Calculated properties

crystal	space group	method	remark	piezoelectric stress coefficient (e15) [C/m²]	piezoelectric stress coefficient (e24) [C/m²]	piezoelectric stress coefficient (e31) [C/m²]	piezoelectric stress coefficient (e32) [C/m²]	piezoelectric stress coefficient (e33) [C/m²]
orthorhombic HgZnTe₂	Pmn2₁, No. 31	r²SCAN+rVV10 and r²SCAN	signs depend on the cell's orientation	0.07	0.09	0.10	0.06	-0.01